Ru2Rh (C2/c) by PET-OMat-S (machine-learned potential) → cell volume (12 atoms) 166.1 Å³
zinc-blende AlP (F-43m) by GGA-PBEsol → cell volume (8 atoms) 163.6 Å³, volume per atom 20.45 Å³
MnRh3Ga2 (P-3m1) by SevenNet-0 (machine-learned potential) → cell volume (6 atoms) 84.66 Å³
NaSn2As2 (R-3m) by r²SCAN → cell volume (hexagonal axes) 389.4 Å³, number of atoms in the cell 15